Computed values

1. MnAg7 [Fm-3m]: DFT (r2SCAN) formation energy 0.0 eV per atom
2. InIr2O6 [#11]: DFT (r2SCAN) formation energy -1.1 eV per atom
3. C14H18O2 [#2]: r2SCAN+rVV10 formation energy -0.2 eV per atom
4. TlCd2SbO6 [#146]: DFT (r2SCAN) formation energy -1.3 eV per atom